Co4NbTa in Pmma, superlattice period 2 + 2 / SevenNet-0 (machine-learned potential) / compression modulus 205 GPa
Ga4Au2Ba3 in C2/m / r2SCAN / ε1 at 633 nm -6.0 / imaginary part of the dielectric function at 633 nm 11
SnSr5Te6 in C2/m / HSE06 / theoretical Eg 2.44 eV
TaZr2B6 in P6/mmm / SevenNet-0 (machine-learned potential) / polycrystalline shear modulus in the Voigt-Reuss-Hill approximation 94.85 GPa / Young's modulus (Voigt–Reuss–Hill average) 254.5 GPa / elastic stiffness coefficient c11 424.1 GPa / elastic stiffness coefficient c12 223.7 GPa / elastic stiffness coefficient c13 189.0 GPa / elastic stiffness coefficient c33 369.8 GPa